DFT results

1. PbSnZnS3 (I4mm): PET-OMAD-S (machine-learned potential) unit-cell volume (12 atoms) 268.8 Å³, volume per atom 22.40 Å³
2. Ca5Ag2Sn4 (Pbam): DFT-r2SCAN unit-cell volume (Z = 2) 595.3 Å³, volume per atom 27.06 Å³
3. (PCl3)(P4O9) (Cm): DFT-r2SCAN unit-cell volume 666.1 Å³, number of formula units Z 2
4. Cs5KAsI3 (C2/m): DFT-r2SCAN unit-cell volume 8606 Å³, number of atoms in the cell 160